Calculated properties

[r2SCAN+rVV10 shifted to the HSE06 gap] rhombohedral AgRbB2Br8 (#148): ordinary refractive index at 589 nm = 1.93, index of refraction along c at a wavelength of 589 nm = 1.92